Calculations on ScUSe4 in P2/m with r²SCAN+rVV10 shifted to the HSE06 gap yield a static refractive index n(0) of 2.78, a high-frequency dielectric constant of 7.71, a real part of the complex refractive index at 589 nm of 3.38, a Δn (long-wavelength limit) of 0.476, a birefringence at a wavelength of 589 nm of 1.038 and a photon energy at which the direct absorption coefficient reaches 1 μm⁻¹ of 2.07 eV. With r²SCAN+U, we obtain for La3Ga2CrO9 in P-3m1 a mean Cr spin moment together with the spin it induces in its surroundings of 3 μ_B. With HSEsol, we obtain for ZrRhNiCu in Pmmm a calculated electronic band gap of 0.00 eV. With r²SCAN, we obtain for HgBeS2 in Pna21 a bulk modulus B0 of 76 GPa.